DFT results

InAl2CrSe6 (C2/c, No. 15) was studied in r2SCAN, where its V_zz(In) equals -7.29 ×10²¹ V/m², its In quadrupolar asymmetry parameter η_Q equals 0.01, its size of the In NMR quadrupolar coupling C_Q equals 136 MHz, its frequency of the uppermost In NQR line equals 22.7 MHz, its V_zz(Al) equals 1.00 ×10²¹ V/m² and its Al quadrupolar asymmetry parameter η_Q equals 0.92. Within r2SCAN, Ti5AgSb3 (P63/mcm) is found to have a V_zz(Ag) of -7.56 ×10²¹ V/m², an Ag quadrupolar asymmetry parameter η_Q of 0.41, a V_zz(Sb) of 4.11 ×10²¹ V/m², a Sb quadrupolar asymmetry parameter η_Q of 0.24, a size of the Sb NMR quadrupolar coupling C_Q of 53.9 MHz and a frequency of the uppermost Sb NQR line of 16.0 MHz. HfMnAu4 (C2/m, No. 12) was studied in r2SCAN, where its V_zz(Hf) equals 6.09 ×10²¹ V/m², its size of the Hf NMR quadrupolar coupling C_Q equals 496 MHz, its frequency of the uppermost Hf NQR line equals 106 MHz, its V_zz(Mn) equals 0.74 ×10²¹ V/m² and its Mn quadrupolar asymmetry parameter η_Q equals 0.86. Y2RhAs2 (P63/mmc, No. 194) was studied in r2SCAN, where its V_zz(Y) equals -0.97 ×10²¹ V/m², its Y quadrupolar asymmetry parameter η_Q equals 0.00, its V_zz(Rh) equals 3.76 ×10²¹ V/m² and its Rh quadrupolar asymmetry parameter η_Q equals 0.00. Y2CuGa (P21/m, No. 11) was studied in r2SCAN, where its V_zz(Cu) equals 6.50 ×10²¹ V/m², its Cu quadrupolar asymmetry parameter η_Q equals 0.03, its size of the Cu NMR quadrupolar coupling C_Q equals 34.6 MHz, its frequency of the uppermost Cu NQR line equals 17.3 MHz, its V_zz(Ga) equals 2.93 ×10²¹ V/m² and its Ga quadrupolar asymmetry parameter η_Q equals 0.82. Within r2SCAN, beta1-NiZn (P4/mmm, No. 123) is found to have a V_zz(Ni) of 0.12 ×10²¹ V/m², a Ni quadrupolar asymmetry parameter η_Q of 0.00, a size of the Ni NMR quadrupolar coupling C_Q of 0.473 MHz, a frequency of the uppermost Ni NQR line of 0.236 MHz, a V_zz(Zn) of 0.36 ×10²¹ V/m² and a Zn quadrupolar asymmetry parameter η_Q of 0.00. Within r2SCAN+U, FeSO4·2H2O (Pccn, No. 56) is found to have a V_zz(Fe) of 21.8 ×10²¹ V/m², a Fe quadrupolar asymmetry parameter η_Q of 0.33, a V_zz(S) of 0.34 ×10²¹ V/m², a S quadrupolar asymmetry parameter η_Q of 0.29, a size of the S NMR quadrupolar coupling C_Q of 0.564 MHz and a frequency of the uppermost S NQR line of 0.286 MHz. Within r2SCAN+U, Ni3Cr2Ti(PO4)6 (R3, No. 146) is found to have a V_zz(Ti) of 0.84 ×10²¹ V/m², a Ti quadrupolar asymmetry parameter η_Q of 0.00, a size of the Ti NMR quadrupolar coupling C_Q of 5.01 MHz and a frequency of the uppermost Ti NQR line of 1.07 MHz. B20 PtGa was studied in r2SCAN, where its V_zz(Ga) equals -4.50 ×10²¹ V/m², its Ga quadrupolar asymmetry parameter η_Q equals 0.00, its size of the Ga NMR quadrupolar coupling C_Q equals 18.6 MHz and its frequency of the uppermost Ga NQR line equals 9.29 MHz. BaRhZn (P-6m2, No. 187) was studied in r2SCAN, where its V_zz(Ba) equals -11.7 ×10²¹ V/m², its Ba quadrupolar asymmetry parameter η_Q equals 0.00, its size of the Ba NMR quadrupolar coupling C_Q equals 66.8 MHz, its frequency of the uppermost Ba NQR line equals 33.4 MHz, its V_zz(Rh) equals 4.54 ×10²¹ V/m² and its Rh quadrupolar asymmetry parameter η_Q equals 0.00. Zn2SnSiAs4 (I-42m) was studied in r2SCAN, where its V_zz(Zn) equals -0.41 ×10²¹ V/m², its Zn quadrupolar asymmetry parameter η_Q equals 0.00, its size of the Zn NMR quadrupolar coupling C_Q equals 1.20 MHz, its frequency of the uppermost Zn NQR line equals 0.361 MHz, its V_zz(Sn) equals 2.48 ×10²¹ V/m² and its Sn quadrupolar asymmetry parameter η_Q equals 0.00. Within r2SCAN+U, NiVSbO6 (P-31c, No. 163) is found to have a V_zz(Ni) of -0.26 ×10²¹ V/m², a Ni quadrupolar asymmetry parameter η_Q of 0.04, a size of the Ni NMR quadrupolar coupling C_Q of 1.02 MHz, a frequency of the uppermost Ni NQR line of 0.509 MHz, a V_zz(V) of 1.79 ×10²¹ V/m² and a V quadrupolar asymmetry parameter η_Q of 0.00.